Computed values

[GGA-PBEsol] BeZnS2 [P-4m2]: me* = 0.40 m₀
[GGA-PBEsol] AlInMgO4 [Imma], neutral missing oxygen atom (v_O) (next to 2 Al, 1 In and 1 Mg), simulation box of 28 atoms: mean radial shift ⟨Δr⟩ of the defect's first neighbours (negative if inward) = -0.009 Å, maximum change in position of a host atom = 0.710 Å
[r²SCAN] CuGe2N3 [Cmc21]: crystal density = 6.19 g cm⁻³, formation energy with respect to competing phases = 110 meV atom⁻¹, cohesive energy of the solid = 4.36 eV per atom
[PET-OMat-S (machine-learned potential)] AlVC2 [R-3m]: Voigt–Reuss–Hill shear modulus = 157.9 GPa, Hill Young's modulus EH = 385.7 GPa, elastic modulus C11 = 449.4 GPa, elastic modulus C12 = 80.85 GPa, elastic modulus C13 = 143.5 GPa, elastic modulus C33 = 446.0 GPa